Al$_3$ZnRh$_4$ in I4/mmm was studied in r²SCAN, where its conventional cell volume equals 211.0 Å³ and its number of formula units Z equals 2.
Within GGA-PBE, SnMgSrS$_4$ in I$\bar{4}$ is found to have a cell volume (14 atoms) of 370.7 Å³.